Calculated properties

SiAs4Se8 (space group F-43m), Sn_As
functional: r²SCAN+rVV10 with HSE06 band edges
unpaired electrons (charge +1): 0.00
unpaired electrons (charge 0): 1
unpaired electrons (charge -1): 0.00